Calculated properties

According to DFT-r2SCAN, AuCrRh6 (P4/mmm) has a B0 of 235 GPa.
At the PET-OMat-S (machine-learned potential) level, Ge2HgSnTe4 (Cmmm) shows a B0 of 44 GPa.
At the DFT-PBEsol level, GaPdSc (P-6m2) shows a B0 of 113 GPa.
According to r2SCAN+rVV10, AuBi2Ce (P4/nmm) has a B0 of 65 GPa.
According to DFT-PBEsol, AlGa4InNi6 (I4/mmm) has a B0 of 167 GPa.
At the PET-OMat-S (machine-learned potential) level, AgAuMn (I4mm) shows a B0 of 103 GPa.
At the DFT-r2SCAN level, AlNb5P2 (I4/mcm) shows a B0 of 191 GPa.
According to DFT-r2SCAN, PdTa (P4/nmm) has a B0 of 221 GPa.
According to DFT-r2SCAN, Ca2MgNi16 (R3m) has a B0 of 146 GPa.
According to DFT-r2SCAN, tinaksite (Ca2HK2NaO20Si7Ti) has a B0 of 67 GPa.
At the DFT-r2SCAN level, Y3PdZn3Ge2 (P-62m) shows a B0 of 90 GPa.
According to r2SCAN+D4, MoS4W (Pmma) has a B0 of 56 GPa.